Formula	Symmetry	Method	Calculated direct band gap [eV]
Ce2ONTe	I-4m2	hybrid DFT (HSE06)	0.41